{"formula": "Ag2ZrBr6", "sg": "R-3", "xc": "r²SCAN+rVV10 shifted to the HSE06 gap", "zero-frequency electronic refractive index": 2.13, "ion-clamped dielectric constant": 4.53, "n(589 nm)": 2.25, "Δn (long-wavelength limit)": 0.068, "Δn(589 nm)": 0.096, "Abbe number V_d": 9.9}
{"formula": "Y₃Ag₂Al", "sg": "P4/mmm", "xc": "r2SCAN meta-GGA", "shear modulus [GPa]": 33.8, "modulus of elasticity [GPa]": 87.3, "Poisson ratio": 0.29, "mass density [g/cm^3]": 5.94, "modulus of hydrostatic compression [GPa]": 70.2, "universal anisotropy index A^U": 0.42}
{"formula": "K2RhOs3O12", "sg": "R-3m", "xc": "r2SCAN meta-GGA", "density of states at the Fermi level [per eV per atom]": 0.36}
{"formula": "Ti₃Ag(100) surface", "sg": "P4/nmm", "case": "5.7-Å-thick slab", "xc": "EAM (force field)", "remark": "doubtful: the cells may differ in a second way, such as a distortion that only some of them made, so their differences needn't come from the stated change", "surface energy per unit area [J m⁻²]": 1.34}
{"formula": "C14 TiCr₂", "case": "-3% (0001) biaxial strain", "xc": "PBEsol+DMFT", "largest persistent d-electron local moment in the paramagnet [μB]": 0.212, "maximum short-time (τ = 0) d-shell moment [μB]": 2.020, "effective mass enhancement": 1.232}
{"formula": "C₁₄H₁₀Cl₄Fe₂N₈", "sg": "P2₁/c", "xc": "r²SCAN+rVV10", "E_f [eV atom⁻¹]": -0.17}
{"formula": "MgPd₆Pt", "sg": "P4/mmm", "xc": "r2SCAN meta-GGA", "E_f [eV atom⁻¹]": -0.25}
{"formula": "Sc₃CSb", "sg": "Pm3̄m", "xc": "r2SCAN meta-GGA", "partial DOS of Sc 3d states at E_F per eV and Sc atom": 0.85, "partial DOS of C 2p states at E_F per eV and C atom": 0.083, "partial DOS of Sb 5s states at E_F per eV and Sb atom": 0.014, "partial DOS of Sb 5p states at E_F per eV and Sb atom": 0.085}
{"formula": "Ta2VRh", "sg": "Ama2", "xc": "r2SCAN meta-GGA", "single-crystal elastic constant C11 [GPa]": 461, "single-crystal elastic constant C12 [GPa]": 120, "single-crystal elastic constant C13 [GPa]": 121, "single-crystal elastic constant C22 [GPa]": 377, "single-crystal elastic constant C23 [GPa]": 203, "single-crystal elastic constant C33 [GPa]": 378}
{"formula": "C₁₂H₁₃ClN₂OS", "sg": "P1̄", "xc": "r²SCAN+rVV10 shifted to the HSE06 gap", "refractive index at 589 nm in a direction 44° from the a axis": 1.75, "index of refraction at 589 nm for light polarized 11° from the c-axis": 1.83, "refractive index at 589 nm for light polarized at 48° to b": 1.90}
{"formula": "V₃MoO₆", "sg": "R3", "xc": "r²SCAN+U", "E_f [eV atom⁻¹]": -2.35}
{"formula": "Ba₂PdP", "sg": "P2₁/m", "xc": "r²SCAN+rVV10", "interband ε_2 averaged over 800–2500 nm": 9.5}